{"compound": "GaVO₄", "space_group": "No. 82", "method": "r2SCAN", "strongest Raman line [cm-1]": 279, "strongest Raman line percent of area": 30, "strongest Raman line efficiency [×10⁻⁹ per cm per sr]": 98, "total Raman efficiency [×10⁻⁹ per cm per sr]": 330, "mean electronic permittivity": 2.79}